AsS2 (P2_1), Cl_S, position 2a, x/a = 0.32, y/b = 0.51, z/c = 0.44 by r2SCAN+rVV10 with HSE06 band edges => full width at half maximum of the emission band at 300 K for electron capture at charge 0 0.42 eV